Computed values

| Compound | Space group | measured | Theory | Remark | Result |
|---|---|---|---|---|---|
| triclinic Mo15TaY16O48 | P-1 | - | HSE06 | the magnetic order is undecided | maximum on-site magnetic moment 1.58 μB; net magnetization 0.01 T; lowest energy among non-FM spin configurations, referenced to FM -99 meV per magnetic atom |
| orthorhombic Pd5Mn3 | Cmmm | ordered moment = 3.4 μB (orthorhombic, powder, for Mn, other of two inequivalent Mn sites, neutron diffraction) | r2SCAN | - | maximum on-site magnetic moment 4.16 μB; net magnetization 0.42 T; Fermi-level spin polarization magnitude 4 %; lowest energy among non-FM spin configurations, referenced to FM -82 meV per magnetic atom |
| hexagonal AlIn2FeO6 | P-6m2 | - | r2SCAN+U | - | maximum on-site magnetic moment 3.81 μB; net magnetization 0.00 T; lowest energy among non-FM spin configurations, referenced to FM -206 meV per magnetic atom |
| monoclinic SnMnS2 | Pm | - | r2SCAN+rVV10 | - | maximum on-site magnetic moment 4.12 μB; net magnetization 0.00 T; lowest energy among non-FM spin configurations, referenced to FM -165 meV per magnetic atom |
| orthorhombic CoYB4 | Pbam | - | r2SCAN | - | maximum on-site magnetic moment 0.94 μB; net magnetization 0.00 T; Fermi-level spin polarization magnitude 0.00 %; lowest energy among non-FM spin configurations, referenced to FM -24 meV per magnetic atom |
| FeSnO3F | Amm2 | - | r2SCAN+U | - | maximum on-site magnetic moment 3.91 μB; net magnetization 0.00 T; lowest energy among non-FM spin configurations, referenced to FM -85 meV per magnetic atom |
| trigonal Mn2V | P-3m1 | - | r2SCAN | - | maximum on-site magnetic moment 3.43 μB; net magnetization 0.26 T; Fermi-level spin polarization magnitude 33 % |
| Mn2Nb9S6 | P-62m | - | r2SCAN+rVV10 | - | maximum on-site magnetic moment 1.28 μB; net magnetization 0.00 T; Fermi-level spin polarization magnitude 0.00 %; lowest energy among non-FM spin configurations, referenced to FM -18 meV per magnetic atom |
| Pb8Ge7WF48 | P-1 | - | PBE0 | the magnetic order is undecided | maximum on-site magnetic moment 0.92 μB; net magnetization 0.02 T |
| trigonal In3NiO6 | P-31m | - | r2SCAN+U | - | maximum on-site magnetic moment 0.92 μB; net magnetization 0.00 T; lowest energy among non-FM spin configurations, referenced to FM -1 meV per magnetic atom |
| tetragonal Ni2Fe5 | I4/mmm | - | r2SCAN | - | maximum on-site magnetic moment 2.90 μB; net magnetization 2.21 T; Fermi-level spin polarization magnitude 57 %; lowest energy among non-FM spin configurations, referenced to FM 35 meV per magnetic atom |
| tetragonal GaLa2O2Cl | P4/nmm | - | r2SCAN+rVV10 | - | maximum on-site magnetic moment 0.11 μB; net magnetization 0.00 T; Fermi-level spin polarization magnitude 0.00 %; lowest energy among non-FM spin configurations, referenced to FM -14 meV per magnetic atom |